First-principles data

[HSE06] Fe1 O1 Se1 Sr1 (Cmc2₁): calculated smallest valence-to-conduction band separation at the same k-point = 2.82 eV
[r2SCAN+rVV10] SrNbO₃(010)/Bi₂O₂S(110): shortest nearest-neighbour distance across the interface = 1.83 angstrom
[r2SCAN+U] Mn1 O5 P1 (C2/c): b-axis hole effective mass = 5.4 m_0, hole effective mass along a direction 10° from [101̄] = 6.9 m_0, hole effective mass along a direction 10° from [101] = 8.1 m_0
[TASK] Hg1 Se1 Sn1 (P3m1), (112̄0) face, 8.3 Å thick: valence band maximum below the vacuum level = 4.9 eV
[r2SCAN] Ag4 Ca3 Sn2 (C2/m): avg. Bader vol. (Ca) = 14.8 Å3, avg. Bader vol. (Ag) = 27.7 Å3, avg. Bader vol. (Sn) = 32.0 Å3
[r2SCAN] Tl2ScInO6 (R3): valence-band separation E_v1 − E_v2 = 0.00 eV
[r2SCAN] Cu2 Hg1 S3 Se1 Si1 (Cm): max. longitudinal piezo coefficient e = 0.47 C/m2, highest longitudinal piezoelectric charge constant d = 6.2 pC/N, max. piezo charge constant d (shear mode) = 16.4 pC/N, magnitude of d_h = 1.3 pC/N, highest longitudinal piezoelectric coefficient g = 47.3 mV m/N, maximum k_t² = 1.4 %
[HSE06+SOC] UO2(SeO3) (P21/m), holes: maximum power factor divided by relaxation time at 300 K = 8.6 ×10¹⁰ W/(m K² s), maximum power factor divided by relaxation time at 600 K = 17 ×10¹⁰ W/(m K² s), maximum power factor divided by relaxation time at 900 K = 24 ×10¹⁰ W/(m K² s)
[r2SCAN] Ga1 Zn5 (P6̄2m): reflectance at 450 nm = 81 %, reflectance at 550 nm = 74 %, reflectance at 633 nm = 74 %, reflectance at 650 nm = 72 %
[r2SCAN] PdPtSe2 (P-4m2): C_abs/V of a small sphere in water (400–700 nm) = 11 μm²/μm³, C_abs/V of a small sphere in water (700–1350 nm) = 1.7 μm²/μm³
[r2SCAN] ordered InTe₀.₅S₂.₅ (P1): optical dielectric constant calculated with r2SCAN = 6.27
[r2SCAN] Cu2 In3 La3 Pt1 (P6̄2m): reflectance at 450 nm = 56 %, reflectance at 550 nm = 54 %, reflectance at 633 nm = 54 %, reflectance at 650 nm = 54 %
[r2SCAN+U shifted to the HSE06 gap] Ce1 Mn1 O4 Rb1 (Imma): calculated onset energy in excess of the band gap E_g = 0.36 eV, direct optical absorption onset E_onset at 10 μm⁻¹ = 3.72 eV, α_dir(589 nm) = 0.00 per μm, theoretical maximum power conversion efficiency of a 0.5 μm thick solar cell from direct absorption = 8.4 %
[rVV10] C₁₂H₃₆Cl₁₂O₆S₆Tc₃ (P1̄): highest spin moment of any atom = 2.165 μB
[r2SCAN] Ag1 Cu1 Mg3 Pd1 Y3 (P6̄): real dielectric function ε_1(633 nm) = -10, ε″(633 nm) = 17
[HSE06] ordered GaSb₀.₂₅As₀.₇₅ (P4̄3m), Ga 2p3/2 core level: VBM-referenced binding energy (BE) = 1113.84 eV